Computed values

PET-OMat-S (machine-learned potential) gives VAg3 (Pm-3m) an average volume per atom of 17.6 A^3/atom.
DFT-r2SCAN predicts that Cr2BaS4 (Pmmn) (temp. 600 K) has a 50% thermal conductivity accumulation frequency at 100 nm grain size of 105 cm^-1 and a 90% thermal conductivity accumulation frequency at 100 nm grain size of 202 cm^-1.
DFT-r2SCAN gives V2CaBa2O8 (R-3m) (remark: has imaginary modes) a minimum phonon frequency (negative if imaginary) of -84 cm^-1, an ω_max of 1013 cm^-1 and a maximum longitudinal phonon frequency at the Gamma point of 1013 cm^-1.
DFT-HSE06 gives Zn3Cd2MgS6 (P3m1) (ε_biax = -1% in the (11-20) plane) a conduction-band effective mass of 0.20 m0.